r²SCAN + spin-orbit coupling gives Ag2Mn3S6 (space group C2/m) a MAE density of 0.34 MJ/m³, a magnetocrystalline anisotropy energy of 0.15 meV per magnetic atom, a magnetic anisotropy field HK of 1.4 T, a dimensionless magnetic hardness (κ) of 1.06, an upper bound on (BH)_max of 76 kJ/m³ and a μ₀M_spin of 0.62 T. r²SCAN predicts that Lu2WO6 (space group P2/c, no. 13) (at T = 300 K) has a median phonon mean free path for heat conduction of 52 nm, a median velocity of the phonons responsible for heat conduction of 2.7 km/s and a median relaxation time τ of the heat carriers of 16 ps. r²SCAN with HSE06 band edges predicts that Bi vacancy in α-Bi2O3 (space group P21/c) (site 4e at 0.02 0.18 0.36, in the growth that favours it most) (remark: further charges may be stable) has a defect formation energy of the +3 charge state for EF at the valence band edge of 2.45 eV, a defect formation energy of the +2 charge state for EF at the valence band edge of 2.17 eV, a defect formation energy of the +1 charge state for EF at the valence band edge of 3.10 eV, a defect formation energy of the 0 charge state for EF at the valence band edge of 3.78 eV, a defect formation energy of the -1 charge state for EF at the valence band edge of 4.49 eV and a defect formation energy of the -2 charge state for EF at the valence band edge of 5.49 eV. r²SCAN gives the (100) surface plane of ScPd2Zn2 (space group C2/m, no. 12) (top layer a half-occupied layer of Sc, then Pd) an E_vac − EF of 3.27 eV.